Simulation summary

| compound | space group | theory | result |
|---|---|---|---|
| Bi2Sn6Ba | C2/m | r²SCAN+rVV10 | imaginary dielectric function ε2 (interband only) at 3 eV 15; imaginary dielectric function ε2 (interband only) at 5 eV 5.0 |
| Sn2Ni6Si | P-62m | r²SCAN | imaginary dielectric function ε2 (interband only) at 3 eV 11; imaginary dielectric function ε2 (interband only) at 5 eV 13 |
| Al3PtIr2Zr3 | P-62m | r²SCAN | imaginary dielectric function ε2 (interband only) at 0.5 eV 50; imaginary dielectric function ε2 (interband only) at 0.75 eV 25; imaginary dielectric function ε2 (interband only) at 1 eV 19; imaginary dielectric function ε2 (interband only) at 1.25 eV 23; imaginary dielectric function ε2 (interband only) at 1.5 eV 26; imaginary dielectric function ε2 (interband only) at 2 eV 29 |
| SnAu2Ca2 | C2/c | r²SCAN | imaginary dielectric function ε2 (interband only) at 0.5 eV 69; imaginary dielectric function ε2 (interband only) at 0.75 eV 64; imaginary dielectric function ε2 (interband only) at 1 eV 47; imaginary dielectric function ε2 (interband only) at 1.25 eV 33; imaginary dielectric function ε2 (interband only) at 1.5 eV 22; imaginary dielectric function ε2 (interband only) at 2 eV 17 |
| V2NiRh | I4/mmm | r²SCAN | imaginary dielectric function ε2 (interband only) at 0.5 eV 40; imaginary dielectric function ε2 (interband only) at 0.75 eV 36; imaginary dielectric function ε2 (interband only) at 1 eV 40; imaginary dielectric function ε2 (interband only) at 1.25 eV 45; imaginary dielectric function ε2 (interband only) at 1.5 eV 51; imaginary dielectric function ε2 (interband only) at 2 eV 39 |
| BeNb2Ge | P2_1/m | r²SCAN | imaginary dielectric function ε2 (interband only) at 0.5 eV 52; imaginary dielectric function ε2 (interband only) at 0.75 eV 41; imaginary dielectric function ε2 (interband only) at 1 eV 36; imaginary dielectric function ε2 (interband only) at 1.25 eV 30; imaginary dielectric function ε2 (interband only) at 1.5 eV 25; imaginary dielectric function ε2 (interband only) at 2 eV 20 |
| Sn3Hf5Se | P6_3/mcm | r²SCAN | imaginary dielectric function ε2 (interband only) at 3 eV 14; imaginary dielectric function ε2 (interband only) at 5 eV 12 |
| TlCs2TeSe | P2_1/m | r²SCAN+rVV10 | imaginary dielectric function ε2 (interband only) at 3 eV 3.1; imaginary dielectric function ε2 (interband only) at 5 eV 6.5 |
| Zn4YBa | P6/mmm | r²SCAN | imaginary dielectric function ε2 (interband only) at 3 eV 9.9; imaginary dielectric function ε2 (interband only) at 5 eV 4.9 |
| IrRhCa2Ge4 | Amm2 | r²SCAN | imaginary dielectric function ε2 (interband only) at 0.5 eV 35; imaginary dielectric function ε2 (interband only) at 0.75 eV 30; imaginary dielectric function ε2 (interband only) at 1 eV 29; imaginary dielectric function ε2 (interband only) at 1.25 eV 21; imaginary dielectric function ε2 (interband only) at 1.5 eV 14; imaginary dielectric function ε2 (interband only) at 2 eV 12 |
| GaBaGe | P6_3/mmc | r²SCAN | imaginary dielectric function ε2 (interband only) at 3 eV 13; imaginary dielectric function ε2 (interband only) at 5 eV 7.0 |
| Zn2YLaGe2 | P6_3/mmc | r²SCAN | imaginary dielectric function ε2 (interband only) at 3 eV 17; imaginary dielectric function ε2 (interband only) at 5 eV 11 |
| Ga3Rh4Sc2 | C2/m | r²SCAN | imaginary dielectric function ε2 (interband only) at 0.5 eV 35; imaginary dielectric function ε2 (interband only) at 0.75 eV 35; imaginary dielectric function ε2 (interband only) at 1 eV 34; imaginary dielectric function ε2 (interband only) at 1.25 eV 31; imaginary dielectric function ε2 (interband only) at 1.5 eV 26; imaginary dielectric function ε2 (interband only) at 2 eV 18 |
| Pd2SrBa | Amm2 | r²SCAN | imaginary dielectric function ε2 (interband only) at 0.5 eV 37; imaginary dielectric function ε2 (interband only) at 0.75 eV 29; imaginary dielectric function ε2 (interband only) at 1 eV 25; imaginary dielectric function ε2 (interband only) at 1.25 eV 23; imaginary dielectric function ε2 (interband only) at 1.5 eV 18; imaginary dielectric function ε2 (interband only) at 2 eV 10 |
| RbNa6Hg4 | P-6m2 | r²SCAN | imaginary dielectric function ε2 (interband only) at 3 eV 1.8; imaginary dielectric function ε2 (interband only) at 5 eV 2.1 |
| NiUSb2 | P4/nmm | r²SCAN | imaginary dielectric function ε2 (interband only) at 0.5 eV 61; imaginary dielectric function ε2 (interband only) at 0.75 eV 45; imaginary dielectric function ε2 (interband only) at 1 eV 45; imaginary dielectric function ε2 (interband only) at 1.25 eV 33; imaginary dielectric function ε2 (interband only) at 1.5 eV 24; imaginary dielectric function ε2 (interband only) at 2 eV 14 |
| Rh4SrSi4 | P4_2/nmc | r²SCAN | imaginary dielectric function ε2 (interband only) at 3 eV 9.9; imaginary dielectric function ε2 (interband only) at 5 eV 7.0 |
| Cu5Au4Al | P-1 | r²SCAN | imaginary dielectric function ε2 (interband only) at 3 eV 8.6; imaginary dielectric function ε2 (interband only) at 5 eV 5.2 |
| Zn2PdCaSi | Imm2 | r²SCAN | imaginary dielectric function ε2 (interband only) at 0.5 eV 49; imaginary dielectric function ε2 (interband only) at 0.75 eV 25; imaginary dielectric function ε2 (interband only) at 1 eV 25; imaginary dielectric function ε2 (interband only) at 1.25 eV 20; imaginary dielectric function ε2 (interband only) at 1.5 eV 19; imaginary dielectric function ε2 (interband only) at 2 eV 12 |
| Al4Au2LaGe | P4/nmm | r²SCAN | imaginary dielectric function ε2 (interband only) at 3 eV 21; imaginary dielectric function ε2 (interband only) at 5 eV 7.3 |
| Al2CuPd4Y | R-3m | r²SCAN | imaginary dielectric function ε2 (interband only) at 0.5 eV 63; imaginary dielectric function ε2 (interband only) at 0.75 eV 45; imaginary dielectric function ε2 (interband only) at 1 eV 27; imaginary dielectric function ε2 (interband only) at 1.25 eV 22; imaginary dielectric function ε2 (interband only) at 1.5 eV 17; imaginary dielectric function ε2 (interband only) at 2 eV 9.3 |
| Zn5Cu4La2 | Fmmm | r²SCAN | imaginary dielectric function ε2 (interband only) at 0.5 eV 88; imaginary dielectric function ε2 (interband only) at 0.75 eV 53; imaginary dielectric function ε2 (interband only) at 1 eV 38; imaginary dielectric function ε2 (interband only) at 1.25 eV 30; imaginary dielectric function ε2 (interband only) at 1.5 eV 21; imaginary dielectric function ε2 (interband only) at 2 eV 18 |
| AgPd3Sr2Ge4 | P-4m2 | r²SCAN | imaginary dielectric function ε2 (interband only) at 0.5 eV 71; imaginary dielectric function ε2 (interband only) at 0.75 eV 45; imaginary dielectric function ε2 (interband only) at 1 eV 33; imaginary dielectric function ε2 (interband only) at 1.25 eV 23; imaginary dielectric function ε2 (interband only) at 1.5 eV 18; imaginary dielectric function ε2 (interband only) at 2 eV 9.3 |
| CaCu2Zn2 | I4/mmm | r²SCAN | imaginary dielectric function ε2 (interband only) at 0.5 eV 71; imaginary dielectric function ε2 (interband only) at 0.75 eV 60; imaginary dielectric function ε2 (interband only) at 1 eV 46; imaginary dielectric function ε2 (interband only) at 1.25 eV 33; imaginary dielectric function ε2 (interband only) at 1.5 eV 16; imaginary dielectric function ε2 (interband only) at 2 eV 7.6 |